DFT results

Zn2PBr in I-42d was studied in mBEEF, where its unit cell volume equals 388.2 Å³ and its number of atoms in the cell equals 16.
Ge2N2O in Cmc2_1 was studied in DFT (PBEsol), where its unit cell volume equals 277.3 Å³, its number of atoms in the cell equals 20 and its volume per atom equals 13.86 Å³.
Cs2Cm2O5 in P-1 was studied in DFT (r2SCAN), where its unit cell volume (36 atoms) equals 784.1 Å³.
Within MACE-MPA-0 (machine-learned potential), TiAl2SrO6 in P-3m1 is found to have a unit cell volume (10 atoms) of 115.4 Å³.
IrAl2 in C2/m was studied in DFT (r2SCAN), where its unit cell volume (Z = 4) equals 173.9 Å³ and its volume per atom equals 14.49 Å³.
Zn2Be2S3Se in Pm was studied in PET-OMat-S (machine-learned potential), where its unit cell volume equals 143.6 Å³, its number of formula units Z equals 1 and its volume per atom equals 17.95 Å³.
NiSrSi2 in R3m was studied in PET-OMat-S (machine-learned potential), where its unit cell volume (hexagonal axes) equals 234.1 Å³ and its number of atoms in the cell equals 12.
Within DFT (PBEsol), CrMoB in Fmmm is found to have a unit cell volume (Z = 8) of 256.3 Å³.
CuAl3P2Se2 in P-4m2 was studied in r2SCAN+D3(BJ)-ATM, where its unit cell volume (8 atoms) equals 166.7 Å³ and its volume per atom equals 20.84 Å³.
Nb2B in P-3m1 was studied in PET-OMat-S (machine-learned potential), where its unit cell volume equals 44.52 Å³ and its number of atoms in the cell equals 3.
Within DFT (r2SCAN), Ag3NiCu2Sn2 in Amm2 is found to have a unit cell volume of 259.5 Å³ and a number of formula units Z of 2.
Within r2SCAN+rVV10, hydrated lime in P-3m1 is found to have a unit cell volume (Z = 1) of 52.50 Å³.
Within DFT (r2SCAN), Sc2Ta3Hg2C4 in P63/mmc is found to have a unit cell volume (22 atoms) of 310.6 Å³.
Within SevenNet-0 (machine-learned potential), Pd3Mo in Pmmn is found to have a unit cell volume (Z = 2) of 122.4 Å³.
AlRuMo2 in Immm was studied in MS2, where its unit cell volume equals 116.0 Å³ and its number of atoms in the cell equals 8.
Mn3V2 in Fmmm was studied in DFT (r2SCAN), where its unit cell volume (Z = 4) equals 228.5 Å³.
Within r2SCAN+D4, AgLa3 in P4/mmm is found to have a unit cell volume of 125.7 Å³, a number of atoms in the cell of 4 and a volume per atom of 31.42 Å³.
potassium chromate(V) in Fmm2 was studied in r2SCAN+U, where its unit cell volume equals 551.7 Å³ and its number of atoms in the cell equals 32.
Within PET-MAD-S 1.6 (machine-learned potential), TiGeO4 in Pmmm is found to have a unit cell volume (12 atoms) of 118.5 Å³ and a volume per atom of 9.877 Å³.
Within SevenNet-0 (machine-learned potential), Sb2Al2PAs3 in R3m is found to have a unit cell volume (hexagonal axes) of 668.1 Å³ and a number of atoms in the cell of 24.
Within DFT (LDA), CrSI in Pmmn is found to have a unit cell volume of 141.5 Å³, a number of formula units Z of 2 and a volume per atom of 23.59 Å³.
Within hybrid DFT (HSE06), Ru5ZrSi4 in P4/mmm is found to have a unit cell volume (10 atoms) of 131.4 Å³.
Within DFT (PBEsol), Al2In2BAs5 in Cm is found to have a unit cell volume (20 atoms) of 453.0 Å³ and a volume per atom of 22.65 Å³.
Bi4AgMn4Li3 in P-4m2 was studied in r2SCAN+rVV10, where its unit cell volume equals 277.2 Å³, its number of atoms in the cell equals 12 and its volume per atom equals 23.10 Å³.
Within PET-OMAD-S (machine-learned potential), ZnPtY in I4mm is found to have a unit cell volume of 111.6 Å³ and a number of formula units Z of 2.
Hg2BeTe3 in Cc was studied in r2SCANh, where its unit cell volume (24 atoms) equals 724.1 Å³ and its volume per atom equals 30.17 Å³.
Within DFT (r2SCAN), NiPdGe2 in P21/m is found to have a unit cell volume of 118.0 Å³, a number of formula units Z of 2 and a volume per atom of 14.75 Å³.
CePt3 in Pm-3m was studied in DFT (r2SCAN), where its unit cell volume equals 71.28 Å³ and its number of atoms in the cell equals 4.
Co7Zr4Ge6 in Im-3m was studied in DFT (r2SCAN), where its unit cell volume (34 atoms) equals 479.2 Å³.
BiAgMg in F-43m was studied in PET-OMAD-S (machine-learned potential), where its unit cell volume equals 292.0 Å³, its number of formula units Z equals 4 and its volume per atom equals 24.33 Å³.
hexagonal Gd2O2S in P-3m1 was studied in r2SCAN+rVV10, where its unit cell volume equals 84.90 Å³ and its number of formula units Z equals 1.
Within hybrid DFT (HSE06), Mg4P2O in I4/mmm is found to have a unit cell volume of 216.3 Å³, a number of formula units Z of 2 and a volume per atom of 15.45 Å³.